Computed values

PBEsol predicts that SnSi3 [P3m1] has a unit-cell volume of 93.01 Å³ and a number of formula units Z of 1.

r2SCAN predicts that Mg2SiO4 [P-3m1] has a unit-cell volume of 145.9 Å³, a number of formula units Z of 2 and a volume per atom of 10.42 Å³.

PBE predicts that zinc blende HgSe has a unit-cell volume (Z = 4) of 245.3 Å³ and a volume per atom of 30.66 Å³.

rigid-ion Morse (force field) gives Si3GeO8 [C2] a unit-cell volume of 347.6 Å³ and a number of formula units Z of 2.

r2SCAN+rVV10 predicts that BaAg2P4 [Fddd] has a unit-cell volume of 1207 Å³ and a number of atoms in the cell of 56.

PET-OMat-S (machine-learned potential) predicts that ScTaGa2As2 [F222] has a unit-cell volume of 414.6 Å³, a number of atoms in the cell of 24 and a volume per atom of 17.27 Å³.

PET-MAD-S 1.6+D3(BJ) (machine-learned potential) predicts that MgCdZn2Se4 [Pm] has a unit-cell volume of 196.5 Å³, a number of formula units Z of 1 and a volume per atom of 24.56 Å³.

PBE gives TiNbN2 [P4/mmm] a unit-cell volume (4 atoms) of 41.56 Å³.

PBEsol gives LiCu2P2 [I4/mmm] a unit-cell volume of 139.0 Å³ and a number of atoms in the cell of 10.

PBEsol predicts that Cu2CdSiTe4 [Fmm2] has a unit-cell volume (32 atoms) of 875.3 Å³ and a volume per atom of 27.35 Å³.

r2SCAN+rVV10 gives K2OsI6 [P4/mnc] a unit-cell volume of 670.9 Å³ and a number of atoms in the cell of 18.

r2SCAN gives TaSbO5 [P-1] a unit-cell volume (Z = 2) of 165.2 Å³.